Q: What does r2SCAN+rVV10 give for CeTl3Sb2Se6 (C2/m)?
A: The valence band edge splitting ΔEv between spin channels is 0.71 eV and the absolute difference between majority- and minority-spin CBM energies is 0.02 eV.

Q: What does r2SCAN+U shifted to the HSE06 gap give for CoW(PO4)2 (P21/m)?
A: The principal refractive index at 589 nm (axis inclined 38° to c) is 1.88, the index of refraction at 589 nm along a principal axis tilted 40° from a is 1.90 and the refractive index nb at 589 nm is 1.98.

Task: estimate the PBEsol result for Cd2ZnTe3 (Cmc2_1).
Answer: longitudinal wave velocity of the polycrystalline aggregate 3.358 km s⁻¹, transverse elastic wave velocity in the polycrystal 1.677 km s⁻¹ and Debye temperature ΘD from the average sound velocity 176.6 K

Task: estimate the MS2 result for AgZnSrBa (F-43m).
Answer: DOS near EF (about ±0.2 eV) 0.859 states/eV per atom and average Fermi velocity 4.404 10⁵ m/s